{"compound": "Br2Cl6I3Sb", "space_group": "P-1", "method": "r2SCAN+rVV10 shifted to the HSE06 gap", "calculated E_onset − E_g [eV]": 0.10, "optical absorption edge at 10 μm⁻¹ (direct transitions only) [eV]": 2.80, "absorption coefficient at 589 nm from direct transitions [per μm]": 0.00, "η_max of an ideal 0.5 μm thick solar cell (direct transitions only) [%]": 15.6}
{"compound": "HfWO4", "space_group": "Cmmm", "method": "r2SCAN+U shifted to the HSE06 gap", "calculated E_onset − E_g [eV]": 0.48, "optical absorption edge at 10 μm⁻¹ (direct transitions only) [eV]": 3.87, "absorption coefficient at 589 nm from direct transitions [per μm]": 0.11, "η_max of an ideal 0.5 μm thick solar cell (direct transitions only) [%]": 15.3}
{"compound": "Br8PuTl2U", "space_group": "P2/m", "method": "r2SCAN+U shifted to the HSE06 gap", "calculated E_onset − E_g [eV]": 0.01, "absorption coefficient at 589 nm from direct transitions [per μm]": 0.37, "η_max of an ideal 0.5 μm thick solar cell (direct transitions only) [%]": 11.3}
{"compound": "FeIrO6Rb", "space_group": "C2", "method": "r2SCAN+U shifted to the HSE06 gap", "calculated E_onset − E_g [eV]": 0.07, "optical absorption edge at 10 μm⁻¹ (direct transitions only) [eV]": 1.91, "absorption coefficient at 589 nm from direct transitions [per μm]": 18, "η_max of an ideal 0.5 μm thick solar cell (direct transitions only) [%]": 27.1}
{"compound": "Cl12La7Mn", "space_group": "R-3", "method": "r2SCAN+rVV10 shifted to the HSE06 gap", "calculated E_onset − E_g [eV]": 0.01, "optical absorption edge at 10 μm⁻¹ (direct transitions only) [eV]": 0.55, "absorption coefficient at 589 nm from direct transitions [per μm]": 21, "η_max of an ideal 0.5 μm thick solar cell (direct transitions only) [%]": 15.0}
{"compound": "Al2As4Sr3", "space_group": "C2/c", "method": "r2SCAN+rVV10 shifted to the HSE06 gap", "calculated E_onset − E_g [eV]": 0.53, "optical absorption edge at 10 μm⁻¹ (direct transitions only) [eV]": 2.66, "absorption coefficient at 589 nm from direct transitions [per μm]": 0.46, "η_max of an ideal 0.5 μm thick solar cell (direct transitions only) [%]": 15.7}
{"compound": "Mn3NbO16P4", "space_group": "P1", "method": "r2SCAN+U shifted to the HSE06 gap", "calculated E_onset − E_g [eV]": 0.02, "optical absorption edge at 10 μm⁻¹ (direct transitions only) [eV]": 2.25, "absorption coefficient at 589 nm from direct transitions [per μm]": 0.00, "η_max of an ideal 0.5 μm thick solar cell (direct transitions only) [%]": 16.7}
{"compound": "Cr3O8", "space_group": "C2/m", "method": "r2SCAN+U+rVV10 shifted to the HSE06 gap", "calculated E_onset − E_g [eV]": 0.01, "optical absorption edge at 10 μm⁻¹ (direct transitions only) [eV]": 2.62, "absorption coefficient at 589 nm from direct transitions [per μm]": 2.4, "η_max of an ideal 0.5 μm thick solar cell (direct transitions only) [%]": 20.6}